Computed values

dysprosium nickel antimonide (DyNiSb) (space group F-43m, cubic) by r2SCAN (remark: 4f moments left out) → net spin moment 0.00 μB/atom
zinc-blende GaBi (space group F-43m), (110) surface, 4.5 Å film by PBEsol → computed smallest direct gap 1.002 eV